DFT results

crystal, space group, method, calculated bandgap energy [eV]
N4Na2UZr, "P2/m, no. 10", r²SCAN, 1.12